Crystal; Space group; Method; Result
Cu2O4Ti; Imma, no. 74; r²SCAN; volume of the unit cell (28 atoms) 293.4 Å³
natisite-type GeLi2O5Ti; -; PBE+D3; cell volume (Z = 2) 194.0 Å³
Lu3MgY2; P4/mmm, no. 123; rev-vdW-DF2; "volume of the unit cell 169.9 Å³; number of formula units Z 1"
Lu2NiO5; Cmcm, no. 63; r²SCAN+U; unit cell volume (Z = 4) 396.8 Å³
AsGaHf4N2; P-6m2, no. 187; PBEsol; "conventional cell volume (Z = 1) 120.4 Å³; volume per atom 15.05 Å³"
Ag2Al2Mg; C2/m, no. 12; SCAN+rVV10; cell volume V (10 atoms) 170.4 Å³
AsGa2P; P4/mmm, no. 123; GFN1-xTB (tight binding); "cell volume V 75.95 Å³; number of formula units Z 1"
N4Sc2Sn3; P-3m1, no. 164; vdW-DF3-opt1; "unit-cell volume (9 atoms) 129.5 Å³; volume per atom 14.39 Å³"
GeSe; Cmcm; rev-vdW-DF2; "unit cell volume 212.9 Å³; number of atoms in the cell 8"
BaLa2Pt; R3m, no. 160; HSE06; "cell volume (hexagonal axes, Z = 3) 505.2 Å³; volume per atom 42.10 Å³"
W2AuPd3; Pmm2; HSE03; "unit cell volume 90.79 Å³; number of formula units Z 1"
As4Cu6Sr; I4/mmm, no. 139; r²SCAN; "unit cell volume (22 atoms) 366.7 Å³; volume per atom 16.67 Å³"
Mg3Pb5S7Se; R3m, no. 160; PET-MAD-S 1.6 (machine-learned potential); volume of the conventional unit cell (hexagonal axes, 48 atoms) 1130 Å³
Ti4PdInC2; P-6m2; r²SCAN; "conventional cell volume 112.2 Å³; number of formula units Z 1"
titanium monocarbide (TiC); P-6m2, no. 187; PBEsol; volume of the conventional unit cell (2 atoms) 21.01 Å³
AgPt9V2; P4/mmm, no. 123; r²SCAN; "volume of the unit cell 180.4 Å³; number of atoms in the cell 12; volume per atom 15.03 Å³"